Computed values

Within r²SCAN, CaMg2CuAu4 (R-3m) (remark: metallic, and in good metals electrons carry most of the heat) is found to have a bulk over shear modulus of 3.27, a longitudinal sound speed of 3.02 km/s, a transverse sound speed of 1.41 km/s, a mean sound speed of 1.58 km/s, a Debye temperature of 177 K and a minimum lattice thermal conductivity of 0.46 W/(m K).

Within r²SCAN, the (101) surface of SrRuO4 (I41/a) (ending in O over O, Ru and O, from the bulk band edges) is found to have a surface ionization energy of 6.69 eV.

Within r²SCAN+rVV10, Sr5P4 (Cmce) is found to have a bulk modulus of 47 GPa.

Interstitial O in Ca5ZnO6 (C2/m) was studied in HSE06 (remark: further charges may be stable), where its transition level above valence band (+1/0) equals 0.73 eV, its transition level below conduction band (+1/0) equals 4.41 eV, its transition level above valence band (0/-2) equals 3.22 eV and its transition level below conduction band (0/-2) equals 1.92 eV.

Electrons in Sr3Y2O6 (I4/mmm) was studied in r²SCAN with spin–orbit coupling, where its Seebeck coefficient at 600 K (doping 1e+18 per cm³) equals -471 μV/K, its Seebeck coefficient at 600 K (doping 1e+19 per cm³) equals -277 μV/K and its Seebeck coefficient at 600 K (doping 1e+20 per cm³) equals -111 μV/K.

YGaSn (I4_1md) was studied in r²SCAN, where its field gradient Vzz (Y) equals 3.71 ×10²¹ V/m², its field gradient's asymmetry (Y) equals 0.31, its field gradient Vzz (Ga) equals 3.08 ×10²¹ V/m², its field gradient's asymmetry (Ga) equals 0.32, its quadrupole coupling size (Ga) equals 12.8 MHz and its highest NQR line (Ga) equals 6.48 MHz.

Within r²SCAN, LaRuCu (Imma) is found to have a field gradient Vzz (La) of 2.77 ×10²¹ V/m², a field gradient's asymmetry (La) of 0.17, a quadrupole coupling size (La) of 13.8 MHz, a highest NQR line (La) of 2.95 MHz, a field gradient Vzz (Ru) of -5.32 ×10²¹ V/m² and a field gradient's asymmetry (Ru) of 0.37.

LaFeGeN (P4/nmm) was studied in r²SCAN, where its formation energy equals -0.82 eV per atom.

Ba2Pd (P6_3mc) was studied in r²SCAN+rVV10, where its unscreened plasma energy of free electrons equals 2.14 eV, its least unscreened plasma energy over polarisations equals 2.09 eV, its lowest plasmon equals 6.11 eV, its plasmonic quality −ε1/ε2 at 633 nm equals 0.09, its sunlight absorbed by an opaque piece equals 52 % and its daylight through a 10 nm film equals 46 %.

Within r²SCAN, NbPd2Pt3 (P2_1/m) is found to have a unscreened plasma energy of free electrons of 3.96 eV, a least unscreened plasma energy over polarisations of 3.61 eV, a sunlight absorbed by an opaque piece of 35 %, a daylight through a 10 nm film of 11 %, a width of hyperbolic range of 0.00 eV and a mean interband ε2 from 800 to 2500 nm of 51.

Within r²SCAN with spin–orbit coupling, Ga2I3 (P2_1/c) is found to have a valence spin splitting of 0.00 meV, a valence spin splitting coefficient α of 0.00 eV Å, a conduction spin splitting of 0.00 meV and a conduction spin splitting coefficient α of 0.00 eV Å.

Within r²SCAN+U, CoO2 (Ia-3) is found to have a density of 3.25 g/cm³.